Computed values

1. Bi2SeS2 (#62): r2SCAN's bands fitted to HSE06's (with spin-orbit coupling) band gap of the bands used, in HSE06 with spin-orbit coupling 1.16 eV
2. YGeSbTe4 (Pnma), temperature: 900, bands: hse06, carriers: holes, doping: 19: r2SCAN's bands fitted to HSE06's (with spin-orbit coupling) band gap of the bands used, in HSE06 with spin-orbit coupling 0.54 eV